Formula; Symmetry; Method; Number of interstitial electrons per formula unit
Y4PdAg; F-43m; DFT-r2SCAN; 0.43
Ca2Mg2Zn15; R-3m; DFT-r2SCAN; 0.06
Sr8La; I4/mmm; DFT-r2SCAN; 0.04
Sr8N4F3; C2/m; DFT-r2SCAN; 0.43
Ba2Ni3; P-3m1; r2SCAN+rVV10; 0.12
Nd5Fe2B6; R-3m; DFT-r2SCAN; 0.18
La3NiAg; C2/m; DFT-r2SCAN; 0.04
Y5Ni2In; I4/mcm; DFT-r2SCAN; 0.05